Computed values

Within r²SCAN, MnCr2Se4 (C2/m) is found to have an entropy of lattice vibrations at 50 K of 20.3 J/(mol K), an entropy of lattice vibrations at 100 K of 74.2 J/(mol K), an entropy of lattice vibrations at 200 K of 167.3 J/(mol K), an entropy of lattice vibrations at 298 K of 230.3 J/(mol K), an entropy of lattice vibrations at 600 K of 348.6 J/(mol K) and an entropy of lattice vibrations at 1000 K of 436.8 J/(mol K).
Within r²SCAN, InGaF4 (C2/c) is found to have a constant-volume heat capacity (Cv, 50 K) of 37.8 J/(mol K), a constant-volume heat capacity (Cv, 100 K) of 73.8 J/(mol K), a constant-volume heat capacity (Cv, 200 K) of 113.4 J/(mol K), a constant-volume heat capacity (Cv, 298 K) of 129.6 J/(mol K), a constant-volume heat capacity (Cv, 600 K) of 144.0 J/(mol K) and a constant-volume heat capacity (Cv, 1000 K) of 147.6 J/(mol K).